Calculated properties

With r2SCAN50, we obtain for Na₂SnGeCl₆ (R3) (remark: doubtful: it includes the strain energy of another functional's geometry) an E_mix (ref. NaGeCl₃ and NaSnCl₃, both R3c) of 1.493 meV per atom.